First-principles data

| Crystal | Space group | Theory | Remark | Result |
|---|---|---|---|---|
| CaMgTi4O8 (calcium magnesium titanium oxide) | Amm2 | TPSS | another spin order may be lower | total magnetic moment 0.55 μB per formula unit |
| intermetallic EuAgBi | P6_3mc | mBEEF | - | net moment per formula unit 7.00 μB |
| La2CF | R-3m | DFT (r2SCAN) | - | total spin moment 0.00 μB/formula unit |
| YAg2BiSe4 (yttrium silver bismuth selenide) | Cmm2 | r2SCAN+rVV10 | - | magnetic moment per formula unit 0.00 μB |
| Hf2VS6 (hafnium vanadium sulfide) | R-3 | vdW-DF2 | another spin order may be lower | total spin moment per formula unit 1.03 μB |
| InZrTaN4 (indium zirconium tantalum nitride) | C2/m | DFT (r2SCAN) | - | total magnetic moment per formula unit 0.00 μB |
| K2NiAs2 | Cmcm | DFT (r2SCAN) | - | magnetic moment 0.52 μB per formula unit |
| KNiTlF6 | Imma | PBE+U | - | magnetic moment 0.00 μB/formula unit |